{"compound": "amorphous Ta51Cu27N22", "method": "DFT-r2SCAN", "remark": "a learned potential made the glass", "Kubo-Greenwood resistivity at 300 K [μΩ cm]": 213}